Q: What does r2SCAN+rVV10 with HSE06 band edges give for R-3m KErTe2(0001) on P63/mmc MoSe2(0001) (remark: 4f levels left out)?
A: The VBO (KErTe2 relative to MoSe2) is 1.27 eV and the CBO (KErTe2 relative to MoSe2) is 1.52 eV.

Q: What does r2SCAN+rVV10 with HSE06 band edges give for MnO (100) (Fm-3m)/CuI (100) (F-43m)?
A: The VBO (MnO relative to CuI) is -0.554 eV and the CBO (MnO relative to CuI) is -0.100 eV.

Q: What does r2SCAN+rVV10 give for AlInAs2 (112) (P-4m2) [zincblende (110)]/CdSnP2 (110) (I-42d), lattice match 2 (remark: not checked against measurements)?
A: The VBO (AlInAs2 relative to CdSnP2) is 0.14 eV and the CBO (AlInAs2 relative to CdSnP2) is 0.44 eV.

Task: estimate the r2SCAN+rVV10 with HSE06 band edges result for AlF3 (01-12) (R-3c)/GaF3 (01-12) (R-3c).
Answer: VBO (AlF3 relative to GaF3) 0.216 eV and CBO (AlF3 relative to GaF3) 3.20 eV

Task: estimate the r2SCAN+rVV10 with HSE06 band edges result for NaF (100) (Fm-3m)/ZrO2 (111) (Fm-3m).
Answer: VBO (NaF relative to ZrO2) -2.32 eV and CBO (NaF relative to ZrO2) 1.52 eV

Q: What does r2SCAN+rVV10 with HSE06 band edges give for I-42d ZnGeAs2(110) on P-4m2 AlGaAs2(112) [zincblende (110)], fit 2 (remark: not checked against measurements)?
A: The VBO (ZnGeAs2 relative to AlGaAs2) is 0.38 eV and the CBO (ZnGeAs2 relative to AlGaAs2) is -0.35 eV.

Task: estimate the r2SCAN+rVV10 with HSE06 band edges result for MgAl2Se4 (0001) (R-3m)/Ca3AsN (110) (Pnma).
Answer: VBO (MgAl2Se4 relative to Ca3AsN) -2.06 eV and CBO (MgAl2Se4 relative to Ca3AsN) -1.73 eV

Q: What does r2SCAN+rVV10 with HSE06 band edges give for BAs (110) (F-43m)/GaSe (0001) (P-6m2)?
A: The VBO (BAs relative to GaSe) is 0.22 eV and the CBO (BAs relative to GaSe) is 0.19 eV.